[r2SCAN+rVV10] BaAgAsTe3 [P21/m, monoclinic]: principal EFG component V_zz at the Ag site = 2.31 ×10²¹ V/m², EFG asymmetry parameter η at the Ag site = 0.41, principal EFG component V_zz at the Ba site = 5.08 ×10²¹ V/m², EFG asymmetry parameter η at the Ba site = 0.24, absolute value of eQV_zz/h at the barium nucleus = 29.0 MHz, highest nuclear quadrupole resonance frequency of barium = 14.6 MHz
[HSE06+SOC] MgSnAsP [Cc], holes: thermopower S with 1e+18 carriers/cm³ at 900 K = 678 μV K⁻¹, thermopower S with 1e+19 carriers/cm³ at 900 K = 481 μV K⁻¹, thermopower S with 1e+20 carriers/cm³ at 900 K = 292 μV K⁻¹, thermopower S with 1e+21 carriers/cm³ at 900 K = 135 μV K⁻¹
[r2SCAN+rVV10] C9H14N3O10S3Sm [P-1]: N 2p PDOS per atom integrated over occupied states = 3.6, normalized first moment of the occupied N 2p projected density of states about the VBM = -3.55 eV, H 1s PDOS per atom integrated over occupied states = 0.5, normalized first moment of the occupied H 1s projected density of states about the VBM = -6.03 eV, Sm 5d PDOS per atom integrated over occupied states = 1.1, normalized first moment of the occupied Sm 5d projected density of states about the VBM = -4.13 eV
[r2SCAN+rVV10] cubic LaS(100) on a cubic GaAs(110) substrate: smallest cross-interface atomic separation = 2.87 Å, potential step due to the interface dipole = -2.61 eV
[HSE06 hybrid DFT] HfZrO4 [Pc], Al on Hf's site next to Ga on Hf's site, an ordered alloy (remark: some electrons of Al_Hf–Ga_Hf(-4) may be the host's own; Al_Hf–Ga_Hf(-4) may not be converged): total magnetic moment in charge state -4 = 0 Bohr magnetons
[r2SCAN meta-GGA] BaAu2 [P6/mmm, hexagonal]: ρ × λ (worst axis) = 38.6 ×10⁻¹⁶ Ω m²
[r2SCAN+rVV10] monolayer PtS2 on VN(100) (remark: the sheet didn't stay whole): work of separation without relaxation = 1.210 J m⁻², interlayer distance = 2.563 Å, contact work function = 3.778 eV, vacuum level (VL) shift due to the added sheet = 1.278 eV
[r2SCAN+U+rVV10 shifted to the HSE06 gap] CsIn2TiBr6 [Cm, monoclinic]: static refractive index n(0) = 2.35, ε_inf = 5.54, refractive index at 589 nm = 2.51, long-wavelength birefringence = 0.371, birefringence value (Δn) at λ = 589 nm = 0.645, E_onset (direct absorption, α = 1/μm) = 1.27 eV
[PET-OMat-S (machine-learned potential)] Sc4Au4SnGe3 [P-43m]: arithmetic mean of the Voigt and Reuss shear moduli = 36.02 GPa, Hill-averaged Young's modulus = 95.44 GPa, highest Γ-point phonon frequency of the simulation cell = 237.5 cm^-1, mixing energy relative to ScAuSn and ScAuGe in the F-43m structure = 9.379 meV atom⁻¹, Hill-averaged Poisson ratio = 0.325, polycrystalline longitudinal elastic wave velocity v_l = 4.046 km/s
[r2SCAN meta-GGA] FePd6Au [P4/mmm, tetragonal]: real part of the dielectric constant at a wavelength of 633 nm = -15, imaginary part of the dielectric function at 633 nm = 24
[r2SCAN meta-GGA] Te2SeO7 [Pmn21, orthorhombic]: r2SCAN-calculated ε_inf = 4.01
[WC] CuTi2Sb3 [P-4m2, tetragonal], at the lattice parameters of CuTa2Sb3: N(E) within ~0.2 eV of E_F = 0.794 states/eV per atom
[r2SCAN meta-GGA] Ba2AuIn2 [C2/m, monoclinic]: imaginary part of the dielectric constant due to interband transitions at 0.5 eV = 51, imaginary part of the dielectric constant due to interband transitions at 0.75 eV = 27, imaginary part of the dielectric constant due to interband transitions at 1 eV = 20, imaginary part of the dielectric constant due to interband transitions at 1.25 eV = 18, imaginary part of the dielectric constant due to interband transitions at 1.5 eV = 16, imaginary part of the dielectric constant due to interband transitions at 2 eV = 11
[r2SCAN meta-GGA] Ir4PtCu [Amm2, orthorhombic]: cell volume per atom = 14.1 Å³/atom
[r2SCAN+SOC] CaSnO3 [Cmcm], holes: thermopower S with 1e+18 carriers/cm³ at room temperature = 787 μV K⁻¹, thermopower S with 1e+19 carriers/cm³ at room temperature = 589 μV K⁻¹, thermopower S with 1e+20 carriers/cm³ at room temperature = 393 μV K⁻¹, thermopower S with 1e+21 carriers/cm³ at room temperature = 207 μV K⁻¹
[r2SCAN meta-GGA] Gd2Si2O7 [C2/m], at 600 K: cubic anharmonicity of the forces at classical thermal amplitudes as a percentage of the harmonic term = 19, 100 × τ_4ph⁻¹/τ_total⁻¹ for heat-carrying modes = 25, tunnelling contribution as a percentage of thermal conductivity = 15
[r2SCAN meta-GGA] Y2Ir3CuGa4 [P-4m2, tetragonal]: cell volume per atom = 17.6 Å³/atom
[HSE06 hybrid DFT] SrPd2Zn [R-3m, rhombohedral]: wavenumber of the lowest-lying optical phonon at the Brillouin zone centre (negative if imaginary) = 73.92 cm^-1
[HSE06 hybrid DFT] SrHfSi3O9 [P-6c2, hexagonal], missing Sr atom (remark: further charges may be stable): E(2−/−) - E_VBM = 0.88 eV, E_CBM - E(2−/−) = 5.66 eV
[HSE06 hybrid DFT] RbAlS2 [C2]: calculated largest gap near E_F = 4.285 eV, calculated highest occupied to lowest unoccupied eigenvalue gap = 4.285 eV
[r2SCAN meta-GGA] CoMn2Te4 [C2/m, monoclinic]: Co 3d partial density of states at the Fermi level per eV per Co atom = 0.35, Mn 3d partial density of states at the Fermi level per eV per Mn atom = 0.15, Te 5s partial density of states at the Fermi level per eV per Te atom = 0.011, Te 5p partial density of states at the Fermi level per eV per Te atom = 0.44
[r2SCAN+rVV10] P-3m1 La2O3(0001) on I41/amd Mo2N(101) (remark: an idealized interface; this method failed its lab check): high-frequency (clamped-ion) inverse interface capacitance = -1.2 m²/F, ΔEOT in the optical (ion-clamped) limit = -0.4 Å
[r2SCAN meta-GGA] (001) SiB8O8F12 surface [P1, triclinic], different surface termination: surface energy per unit area = 0.01 J m⁻²
[r2SCAN meta-GGA] Zr6VBi2 [P-62m, hexagonal]: Zr 4d partial density of states at the Fermi level per eV per Zr atom = 0.80, V 3d partial density of states at the Fermi level per eV per V atom = 0.89, Bi 6s partial density of states at the Fermi level per eV per Bi atom = 0.005, Bi 6p partial density of states at the Fermi level per eV per Bi atom = 0.081